DFT results

Formula & Space group & Functional & Remark & Result \\
\hline
Mo2MnB4 & Immm & r2SCAN & - & total magnetic moment 0.00 μB/formula unit \\
KCuO2 & Cmcm & HSE06 & - & net magnetic moment 0.00 μB/formula unit \\
YC & Pbam & r²SCAN+rVV10 & the magnetic order is undecided & M_tot per f.u. 0.0 μB \\
Ni2ZnSi & P21/m & r2SCAN & - & M_tot per f.u. 0.00 μB \\
AgGeF6 & P-1 & r2SCAN & - & total spin moment 0.00 μB/formula unit \\
YAuF6 & P4/mnc & r2SCAN & - & magnetic moment 0.00 μB per formula unit \\
Li2Mn6HgO12 & P-3 & r2SCAN & another spin order may be lower & magnetic moment 20.75 μB per formula unit \\
CrAs2 & C2/m & r2SCAN & - & magnetic moment 0.00 μB/formula unit \\
Na2MnCr2O6 & C2/m & r²SCAN+U & - & magnetic moment 3.00 μB per formula unit \\
NbFe & Cmmm & PBE & not the ground state & total spin moment 1.57 μB/formula unit \\
Th4H3(NH2)N4 & P1 & r²SCAN+rVV10 & - & net magnetic moment 0.00 μB/formula unit \\
VS & P63/mmc & r2SCAN & - & total spin moment 0.00 μB/formula unit \\